Simulation summary

When K2Ag4S3 [C2/m] is calculated with r2SCAN with spin–orbit coupling (remark: The undoped crystal's own electrons and holes change the coefficient by 10 μV/K or more up to 10¹⁹ per cm³ at 600 K and up to 10¹⁹ at 900 K, and the second set's often at heavier doping and lower temperature too. Those values hang on the gap, and on giving electrons and holes the same relaxation time. r2SCAN usually makes a gap too narrow. HSE06 gives these bands a gap of 0.88 eV), the undoped conductivity over relaxation time (300 K) is 0.0011 ×10¹⁸ per Ω m s, the undoped conductivity over relaxation time (600 K) is 0.10 ×10¹⁸ per Ω m s and the undoped conductivity over relaxation time (900 K) is 0.57 ×10¹⁸ per Ω m s.
When AgMgGaSe3 [Cm] is calculated with r2SCAN with spin–orbit coupling, the valence spin splitting is 0.00 meV, the conduction spin splitting is 0.00 meV and the conduction spin splitting coefficient α is 0.10 eV Å.